When Ba2 Ca6 Ir1 (space group Fm-3m, No. 225) is calculated with r²SCAN, the average partial charge on barium by Bader partitioning is 0.62 e, the average partial charge on calcium by Bader partitioning is 0.43 e and the average partial charge on iridium by Bader partitioning is -3.84 e. When Ga1 Ge1 Sr1 (space group P-6m2, No. 187) is calculated with r²SCAN, the average partial charge on strontium by Bader partitioning is 1.35 e, the average partial charge on gallium by Bader partitioning is -0.36 e and the average partial charge on germanium by Bader partitioning is -0.98 e. We ran r²SCAN on Ag1 Cu2 In2 Mg1 Y3 (space group Amm2, No. 38) and found that its average partial charge on yttrium by Bader partitioning is 1.59 e, its average partial charge on magnesium by Bader partitioning is 1.33 e, its average partial charge on copper by Bader partitioning is -1.65 e, its average partial charge on silver by Bader partitioning is -1.56 e and its average partial charge on indium by Bader partitioning is -0.61 e. When Al2 Ge1 Pd6 (space group P4_2/mnm, No. 136) is calculated with r²SCAN, the average partial charge on palladium by Bader partitioning is -0.70 e, the average partial charge on aluminum by Bader partitioning is 1.83 e and the average partial charge on germanium by Bader partitioning is 0.52 e. We ran r2SCAN+rVV10 on C8H7CoNO5 (space group P-1, No. 2) and found that its average partial charge on nitrogen by Bader partitioning is -1.20 e, its average partial charge on hydrogen by Bader partitioning is 0.35 e, its average partial charge on cobalt by Bader partitioning is 1.41 e, its average partial charge on carbon by Bader partitioning is 0.46 e and its average partial charge on oxygen by Bader partitioning is -1.26 e. We ran r²SCAN on Ca3Ga2Sn4 (space group C2/m) and found that its average partial charge on calcium by Bader partitioning is 1.38 e, its average partial charge on gallium by Bader partitioning is -0.28 e and its average partial charge on tin by Bader partitioning is -0.89 e. When Ir1 Ru3 Y2 (space group P6_3/mmc, No. 194) is calculated with r²SCAN, the average partial charge on yttrium by Bader partitioning is 1.65 e, the average partial charge on ruthenium by Bader partitioning is -0.68 e and the average partial charge on iridium by Bader partitioning is -1.26 e. When Lu1 O4 S5 U4 (space group I4/mmm, No. 139) is calculated with r²SCAN, the average partial charge on lutetium by Bader partitioning is 1.99 e, the average partial charge on uranium by Bader partitioning is 2.36 e, the average partial charge on oxygen by Bader partitioning is -1.28 e and the average partial charge on sulfur by Bader partitioning is -1.25 e. We ran r²SCAN on Li2 O4 Sn1 Zn1 (space group Pc, No. 7) and found that its average partial charge on lithium by Bader partitioning is 0.90 e, its average partial charge on zinc by Bader partitioning is 1.28 e, its average partial charge on tin by Bader partitioning is 2.36 e and its average partial charge on oxygen by Bader partitioning is -1.36 e. We ran r²SCAN on Nb5 Pd1 Rh4 (space group P4/mmm, No. 123) and found that its average partial charge on niobium by Bader partitioning is 1.00 e, its average partial charge on rhodium by Bader partitioning is -1.03 e and its average partial charge on palladium by Bader partitioning is -0.91 e. We ran r²SCAN on Fe2 Si1 W1 (space group P4/mmm, No. 123) and found that its average partial charge on iron by Bader partitioning is -0.13 e, its average partial charge on tungsten by Bader partitioning is 0.31 e and its average partial charge on silicon by Bader partitioning is -0.06 e. We ran r²SCAN on ordered Mg0.5Zn2.5Pt (space group Immm, No. 71) and found that its average partial charge on magnesium by Bader partitioning is 1.60 e, its average partial charge on platinum by Bader partitioning is -1.50 e and its average partial charge on zinc by Bader partitioning is 0.28 e. We ran r²SCAN on P1 Pd1 S2 Y4 (space group P2/m, No. 10) and found that its average partial charge on yttrium by Bader partitioning is 1.78 e, its average partial charge on palladium by Bader partitioning is -1.85 e, its average partial charge on phosphorus by Bader partitioning is -2.02 e and its average partial charge on sulfur by Bader partitioning is -1.61 e. We ran r2SCAN+rVV10 on C9H10N4O2 (space group P-1) and found that its average partial charge on carbon by Bader partitioning is 0.40 e, its average partial charge on hydrogen by Bader partitioning is 0.10 e, its average partial charge on oxygen by Bader partitioning is -0.50 e and its average partial charge on nitrogen by Bader partitioning is -0.88 e. We ran r²SCAN on MnPd2As (space group Fm-3m) and found that its average partial charge on manganese by Bader partitioning is 0.95 e, its average partial charge on palladium by Bader partitioning is -0.40 e and its average partial charge on arsenic by Bader partitioning is -0.16 e. We ran r²SCAN on Ca2 K3 O6 Sb1 (space group C2/m, No. 12) and found that its average partial charge on potassium by Bader partitioning is 0.81 e, its average partial charge on calcium by Bader partitioning is 1.56 e, its average partial charge on antimony by Bader partitioning is 2.92 e and its average partial charge on oxygen by Bader partitioning is -1.41 e. We ran r2SCAN+U+rVV10 on Cu2PuCl6 (space group P21/c) and found that its average partial charge on copper by Bader partitioning is 0.67 e, its average partial charge on plutonium by Bader partitioning is 2.19 e and its average partial charge on chlorine by Bader partitioning is -0.59 e. When Ba3 Ga2 Sn4 (space group C2/m, No. 12) is calculated with r²SCAN, the average partial charge on barium by Bader partitioning is 1.22 e, the average partial charge on gallium by Bader partitioning is -0.47 e and the average partial charge on tin by Bader partitioning is -0.68 e. When Cu3 Po4 Ta1 (space group P-43m, No. 215) is calculated with r2SCAN+rVV10, the average partial charge on tantalum by Bader partitioning is 1.25 e, the average partial charge on copper by Bader partitioning is 0.03 e and the average partial charge on polonium by Bader partitioning is -0.33 e. We ran r2SCAN+rVV10 on Ag1 Au1 Te2 (space group Immm, No. 71) and found that its average partial charge on silver by Bader partitioning is 0.23 e, its average partial charge on gold by Bader partitioning is -0.27 e and its average partial charge on tellurium by Bader partitioning is 0.02 e. We ran r²SCAN on Mg2ZnAl (space group Amm2) and found that its average partial charge on magnesium by Bader partitioning is 1.47 e, its average partial charge on zinc by Bader partitioning is -1.75 e and its average partial charge on aluminum by Bader partitioning is -1.20 e. When PdAl5 (space group I4/mcm) is calculated with r²SCAN, the average partial charge on palladium by Bader partitioning is -4.01 e and the average partial charge on aluminum by Bader partitioning is 0.80 e. When TaPd6Ga (space group P4/mmm) is calculated with r²SCAN, the average partial charge on tantalum by Bader partitioning is 1.65 e, the average partial charge on palladium by Bader partitioning is -0.38 e and the average partial charge on gallium by Bader partitioning is 0.62 e. We ran r²SCAN on matlockite-type GdOCl and found that its average partial charge on gadolinium by Bader partitioning is 2.14 e, its average partial charge on oxygen by Bader partitioning is -1.35 e and its average partial charge on chlorine by Bader partitioning is -0.79 e.